DFT results

Compound & Symmetry & Functional & Result \\
\hline
VNbC₂ & No. 174 & r2SCAN meta-GGA & unit-cell volume (12 atoms) 131.1 Å³; volume per atom 10.92 Å³ \\
Cu₂Ti₃Nb₂O₁₂ & No. 5 & HSE06 hybrid DFT & cell volume V (Z = 8) 2049 Å³ \\
Na₄CaFe₄(PO₄)₆ & No. 5 & r2SCAN+U & unit cell volume 898.6 Å³; number of formula units Z 2 \\
SiGe & No. 156 & PET-OMAD-S (machine-learned potential) & volume of the conventional unit cell 127.3 Å³; number of formula units Z 3; volume per atom 21.22 Å³ \\
DyIr₂Si₂ & No. 139 & PET-OMat-S (machine-learned potential) & cell volume V (10 atoms) 165.9 Å³; volume per atom 16.59 Å³ \\
Mn₃Cu₄Be₂Bi & No. 129 & r2SCAN+rVV10 & unit cell volume 275.0 Å³; number of formula units Z 2 \\
AlMoN₂ & No. 164 & r2SCAN meta-GGA & unit cell volume (Z = 1) 36.75 Å³; volume per atom 9.187 Å³ \\
Li₄CuZnO₄ & No. 25 & r2SCAN meta-GGA & unit cell volume 189.6 Å³; number of formula units Z 2 \\
B33 HfNi & Cmcm & DFT (PBEsol) & volume of the conventional unit cell (8 atoms) 125.0 Å³ \\
Mg3MoN4 & Pmmn & r2SCAN meta-GGA & conventional cell volume (16 atoms) 161.3 Å³ \\
IrPt & No. 141 & r2SCAN meta-GGA & volume of the unit cell (Z = 4) 117.7 Å³; volume per atom 14.71 Å³ \\
Pb₃Hg₃S₄Te₂ & No. 156 & SOGGA & volume of the conventional unit cell (12 atoms) 393.1 Å³ \\
LaLuO₃ (lanthanum lutetium oxide) & No. 156 & RPBE & volume of the conventional unit cell 76.76 Å³; number of formula units Z 1 \\
TaW₂Se₄Te₂ & No. 156 & r2SCAN+rVV10 & unit-cell volume (Z = 1) 208.9 Å³ \\
ZrTiNi2Cu2In2 & P-4m2 & DFT (PBEsol) & conventional cell volume 118.7 Å³; number of atoms in the cell 8 \\
Pt5Cu & P4/mmm & DFT (PBEsol) & cell volume V 86.69 Å³; number of atoms in the cell 6 \\
LaPo & P-6m2 & r2SCAN+rVV10 & volume of the conventional unit cell 73.02 Å³; number of formula units Z 1 \\
NiPd & No. 166 & EAM (force field) & unit cell volume (hexagonal axes, Z = 3) 79.21 Å³ \\
Sr2PdO3 & Immm & MACE-MPA-0 (machine-learned potential) & unit cell volume (Z = 2) 187.5 Å³; volume per atom 15.63 Å³ \\
TlHgUCl₆ & No. 163 & r2SCAN+rVV10 & conventional cell volume (Z = 2) 616.1 Å³; volume per atom 34.23 Å³ \\
CuInAl & Fmmm & PET-MAD-S 1.6 (machine-learned potential) & volume of the conventional unit cell 405.9 Å³; number of formula units Z 8; volume per atom 16.91 Å³ \\
delafossite PrCuO₂ & - & r2SCAN+rVV10 & cell volume (hexagonal axes) 210.2 Å³; number of formula units Z 3; volume per atom 17.52 Å³ \\
Al₂PSb & No. 166 & DFT (PBEsol) & unit cell volume (hexagonal axes) 232.0 Å³; number of formula units Z 3 \\
In2PSb & P-4m2 & DFT (PBE) & unit-cell volume 124.8 Å³; number of formula units Z 1 \\
CdHgSe2 & R3m & Stillinger-Weber (force field) & unit cell volume (hexagonal axes) 335.0 Å³; number of atoms in the cell 12 \\
L12 Ag₃In & - & MACE-MPA-0 (machine-learned potential) & unit cell volume (4 atoms) 75.97 Å³ \\
K₂Li₂ZrSe₄ & No. 12 & r2SCAN meta-GGA & volume of the unit cell (Z = 2) 440.5 Å³ \\
BaFeSO₆ & No. 149 & r2SCAN meta-GGA & unit cell volume (Z = 1) 113.1 Å³ \\
MgScTa & No. 156 & PBEsol+SOC & unit cell volume (3 atoms) 61.33 Å³ \\
Hf₂CAs & No. 194 & DFT (PBEsol) & unit-cell volume 123.6 Å³; number of atoms in the cell 8 \\
HfReP & No. 189 & r2SCAN meta-GGA & cell volume 136.9 Å³; number of formula units Z 3; volume per atom 15.21 Å³ \\
Te & Pm-3m & r2SCAN meta-GGA & unit cell volume (1 atom) 32.18 Å³ \\